Simulation summary

CaMgGe in P-62m, hexagonal by HSE06+SOC -> undoped thermopower S at room temperature with relaxation time inversely proportional to the DOS -384 uV/K, undoped thermopower S at 600 K with relaxation time inversely proportional to the DOS -211 uV/K, undoped thermopower S at 900 K with relaxation time inversely proportional to the DOS -149 uV/K